Simulation summary

According to r2SCAN, InCa (I4/mmm, no. 139) has a modulus of rigidity (G) of 23.9 GPa, a modulus of elasticity of 59.2 GPa, a Poisson coefficient of 0.24, a volumetric mass density of 4.55 g/cm³, a B of 38.0 GPa and an elastic anisotropy (universal index) of 0.68.
At the r2SCAN level, Sc2HfZnN (P4/mmm) shows a modulus of rigidity (G) of 101 GPa, a modulus of elasticity of 240 GPa, a Poisson coefficient of 0.19, a volumetric mass density of 6.93 g/cm³, a B of 130 GPa and an elastic anisotropy (universal index) of 0.07.
At the r²SCAN+rVV10 level, Ba6SbP3 (P2_1/m, no. 11) shows a modulus of rigidity (G) of 12.1 GPa, a modulus of elasticity of 32.1 GPa, a Poisson coefficient of 0.32, a volumetric mass density of 4.34 g/cm³, a B of 29.9 GPa and an elastic anisotropy (universal index) of 0.29.
According to r²SCAN+U+rVV10, CrF5 (Pbcm) has a modulus of rigidity (G) of 10.9 GPa, a modulus of elasticity of 27.2 GPa, a Poisson coefficient of 0.25, a volumetric mass density of 3.16 g/cm³, a B of 16.6 GPa and an elastic anisotropy (universal index) of 1.4.
At the r²SCAN+U level, Ni3Mg2O8 (C2/m, no. 12) shows a modulus of rigidity (G) of 63.3 GPa, a modulus of elasticity of 168 GPa, a Poisson coefficient of 0.33, a volumetric mass density of 4.68 g/cm³, a B of 155 GPa and an elastic anisotropy (universal index) of 2.7.
According to r2SCAN, YbNb8C6As4 (P2/m) has a modulus of rigidity (G) of 74 GPa and a modulus of elasticity of 189 GPa.
At the r2SCAN level, Ba2InO3Br (P4/nmm) shows a modulus of rigidity (G) of 32.7 GPa, a modulus of elasticity of 82.2 GPa, a Poisson coefficient of 0.26, a volumetric mass density of 6.06 g/cm³, a B of 50.3 GPa and an elastic anisotropy (universal index) of 0.96.
At the r²SCAN+rVV10 level, Ba2CaBi2 (Ibam) shows a modulus of rigidity (G) of 11.5 GPa, a modulus of elasticity of 30.3 GPa, a Poisson coefficient of 0.32, a volumetric mass density of 5.62 g/cm³, a B of 26.8 GPa and an elastic anisotropy (universal index) of 1.1.